First-principles data

1. Ge4Si5C5 in #8: DFT-r2SCAN cell volume V (28 atoms) 383.2 Å³